Computed values

Within r²SCAN, the Nb₂Mn₃Be(101̄2) surface in P6₃/mmc is found to have a surface energy of 2.54 J/m².